First-principles data

compound  space group  functional  maximum spin moment within an atomic sphere [μB]
C13H12MnN8  P-1  r2SCAN+rVV10  4.09
TaMnSi  P-62m  DFT-r2SCAN  2.56